DFT results

Q: What does r²SCAN give for Cu3Zn5 (space group P4/mmm, tetragonal)?
A: The d_NN(Cu–Zn) is 2.53 Å.

Q: What does r2SCAN+rVV10 give for La2BiAs3 (space group Imm2)?
A: The Fermi-level density of states g(E_F) in the presence of SOC is 0.005 per eV per atom.

Task: estimate the HSE06 result for NbCu6Al5 (space group Cmmm, orthorhombic).
Answer: calculated bandgap 0.00 eV

Task: estimate the vdW-DF2 result for a (110) surface slab of Hf5RuRh4 (thickness ≈ 9 Å, Co substituted for the outermost Rh).
Answer: density of states within about 0.2 eV of the Fermi energy 0.661 states/eV per atom

Q: What does r2SCAN+rVV10 give for Pnma PtSi(101) on Pm-3m LaAlO3(110)?
A: The minimum atom–atom distance between film and substrate is 1.70 Å and the potential step due to the interface dipole is 1.37 eV.

Task: estimate the r²SCAN result for YTiAu6 (space group Pmm2, orthorhombic).
Answer: density of states within about 0.2 eV of the Fermi energy 0.492 states/eV per atom

Task: estimate the HSE06 result for YNiSb (space group F-43m) (-1.6% biaxial strain in the (001) plane).
Answer: calculated smallest direct gap 1.523 eV

Task: estimate the HSE06+D3 result for CdGaSbTe (space group R3m, rhombohedral).
Answer: calculated minimum direct band gap 0.87 eV, calculated band gap including spin-orbit coupling 0.59 eV, density 5.91 g/cm3 and energy relative to competing phases 43 meV atom⁻¹